First-principles data

Ni2CuMgC (P4/mmm, No. 123)
functional: PBEsol+DMFT
Sommerfeld coefficient: 6.230 mJ/(mol K²)

Sn2AgCuY2 (Pm, No. 6)
functional: r²SCAN
energy above the ground-state hull: 32 meV per atom
E_coh per atom: 4.23 eV atom⁻¹
total density of states (TDOS) at EF: 0.13 per eV per atom
band-structure Sommerfeld coefficient γ_band: 1.80 mJ/(mol K²)
theoretical density: 6.82 g/cm³
heat of formation with spin-orbit effects included: -0.643 eV atom⁻¹

Zn7Au4Y3 (C2/m, No. 12)
functional: r²SCAN
energy above the ground-state hull: 0.0 meV per atom
E_coh per atom: 3.17 eV atom⁻¹
total density of states (TDOS) at EF: 0.43 per eV per atom
band-structure Sommerfeld coefficient γ_band: 14.0 mJ/(mol K²)
theoretical density: 9.73 g/cm³
heat of formation with spin-orbit effects included: -0.598 eV atom⁻¹

PtRhScMg (P4/nmm, No. 129)
functional: PBEsol+DMFT
Sommerfeld coefficient: 3.832 mJ/(mol K²)

Ti6Al2O (P-3m1)
functional: PBEsol+DMFT
Sommerfeld coefficient: 24.525 mJ/(mol K²)

AuTlSe (Imma, No. 74)
functional: r2SCAN+rVV10
energy above the ground-state hull: 17 meV per atom
E_coh per atom: 3.23 eV atom⁻¹
total density of states (TDOS) at EF: 0.03 per eV per atom
band-structure Sommerfeld coefficient γ_band: 0.21 mJ/(mol K²)
theoretical density: 9.74 g/cm³
heat of formation with spin-orbit effects included: -0.227 eV atom⁻¹

Mg4PdIn (I4/mcm)
functional: r²SCAN
energy above the ground-state hull: 51 meV per atom
E_coh per atom: 2.52 eV atom⁻¹
total density of states (TDOS) at EF: 0.32 per eV per atom
band-structure Sommerfeld coefficient γ_band: 4.50 mJ/(mol K²)
theoretical density: 4.14 g/cm³

BiTi2Zr (P42/mmc, No. 131), double counting: fixed, bands: pbesol, kelvin: 600
functional: PBEsol+DMFT at 600 K with a fixed double counting
proportion of states on the magnetic ions at the poorer edge of the DMFT band gap, defined as 0 if the gap is absent or set by a broad band: 0.00 %
electronic heat capacity coefficient by DMFT: 24.68 mJ/(mol K²)